Simulation summary

Calculations on In4Ga2P3SbAs2 [#8] with PBEsol+D3(BJ) (remark: doubtful: it includes the strain energy of another functional's geometry) yield a mixing energy relative to In4Ga2P3Sb3 and In4Ga2P3As3 in the Cm structure of 10.58 meV per atom.